According to r²SCAN, NaKO [P-1, #2] has a unit cell volume of 329.4 Å³ and a number of formula units Z of 6.
According to r²SCAN+rVV10, C11H18N4O2S2 [P-1, #2] has a unit cell volume of 647.5 Å³ and a number of formula units Z of 2.
At the r²SCAN+rVV10 level, YHBr [R-3m, #166] shows a unit cell volume (hexagonal axes, Z = 6) of 363.8 Å³.
At the r²SCAN+rVV10 level, C6H6ON2S2 [P21, #4] shows a unit cell volume (Z = 2) of 378.1 Å³.
At the r²SCAN level, Ag4K2O3 [Imma, #74] shows a unit cell volume (36 atoms) of 751.3 Å³.
According to r²SCAN, Au3Ti [Pmmn, #59] has a unit cell volume of 135.5 Å³ and a number of formula units Z of 2.
According to rev-vdW-DF2, In [I4/mmm, #139] has a unit cell volume of 54.67 Å³ and a number of atoms in the cell of 2.
According to LAK, CuSn [R-3m, #166] has a unit cell volume (hexagonal axes) of 117.8 Å³ and a number of atoms in the cell of 6.
According to PET-OMAD-S (machine-learned potential), Nb2S5 [I4/mmm] has a unit cell volume (14 atoms) of 472.0 Å³.
At the vdW-DF-cx level, Al4Si [I4/mmm, #139] shows a unit cell volume of 159.2 Å³ and a number of formula units Z of 2.
At the r²SCAN+rVV10 level, Mg2Pb2AsP3 [C2] shows a unit cell volume of 429.3 Å³, a number of atoms in the cell of 16 and a volume per atom of 26.83 Å³.
At the HSE06 level, Na4AgI5 [Immm] shows a unit cell volume of 659.8 Å³ and a number of atoms in the cell of 20.
According to r²SCAN+rVV10, Sn2La5O12 [C2/m, #12] has a unit cell volume (Z = 2) of 597.8 Å³.
According to r²SCAN+rVV10, InZn3 [P63/mmc, #194] has a unit cell volume (8 atoms) of 138.6 Å³.
At the LDA level, Hf2TiAl [Fm-3m] (remark: doubtful) shows a unit cell volume of 288.8 Å³, a number of atoms in the cell of 16 and a volume per atom of 18.05 Å³.
At the r²SCAN level, Li2In2SeS3 [C2] shows a unit cell volume (16 atoms) of 378.5 Å³.
According to LDA, InCuPdHf [F-43m, #216] has a unit cell volume (Z = 4) of 256.2 Å³.
At the r²SCAN level, Al2GaScN4 [C2/m, #12] shows a unit cell volume (16 atoms) of 149.8 Å³.
At the r²SCAN level, Mn2Ba2As2O [P-4m2, #115] shows a unit cell volume of 167.9 Å³, a number of atoms in the cell of 7 and a volume per atom of 23.99 Å³.
At the r²SCAN+U level, Mo3Zn2Li2O12 [P-1, #2] shows a unit cell volume (Z = 2) of 514.5 Å³.
According to r²SCAN, SnMn3Sb2 [P63/mmc, #194] has a unit cell volume of 257.0 Å³ and a number of formula units Z of 2.
At the SevenNet-0 (machine-learned potential) level, Zr4O2SbS [P-6m2, #187] shows a unit cell volume (Z = 1) of 126.6 Å³ and a volume per atom of 15.83 Å³.
At the r²SCAN level, NbTc2Ge [Fm-3m] shows a unit cell volume of 239.2 Å³ and a number of formula units Z of 4.
At the HSE06+D3 level, IF3 [P-1, #2] shows a unit cell volume (8 atoms) of 147.1 Å³.